Computed values

Within r²SCAN, harmonic, tetragonal CrTiN₂ (I4₁/amd) is found to have a DFT (r2SCAN) vibrational entropy at T = 298 K of 60.4 J/(mol K), a largest vibrational wavenumber at the Brillouin-zone centre (r2SCAN, LO shift omitted) of 591 1/cm, a wavenumber of the largest imaginary mode at the r²SCAN level (written as negative, 0 if absent) of 0 1/cm, a r2SCAN frequency of the lowest optical mode at Γ (negative values denote imaginary frequencies) of 202 1/cm, a mean vibrational frequency from the r²SCAN functional of 392 1/cm and an E_ZPE (r2SCAN) of 72.9 meV per atom.
Within r²SCAN, trigonal YNb₃Fe₈ (P3m1) is found to have a hull distance of 49 meV per atom, an E_coh per atom of 5.04 eV per atom, a density of states at the Fermi level of 0.77 per eV per atom, a band value of the electronic specific heat coefficient of 21.8 mJ/(mol K²) and a mass per unit volume of 7.80 g cm⁻³.
hexagonal RbAmS₂ (P6₃/mmc) was studied in r²SCAN+rVV10, where its hull distance equals 0.0 meV per atom, its E_coh per atom equals 4.28 eV per atom, its density of states at the Fermi level equals 0.59 per eV per atom, its band value of the electronic specific heat coefficient equals 5.56 mJ/(mol K²), its mass per unit volume equals 5.77 g cm⁻³ and its formation energy with SOC equals -1.918 eV per atom.
Within r²SCAN+rVV10, In2SiS3 (P-1) is found to have a vib. entropy (50 K) of 47.4 J/(mol K), a vib. entropy (100 K) of 100.2 J/(mol K), a vib. entropy (200 K) of 174.6 J/(mol K), a vib. entropy (298 K) of 225.6 J/(mol K), a vib. entropy (600 K) of 324.0 J/(mol K) and a vib. entropy (1000 K) of 399.0 J/(mol K).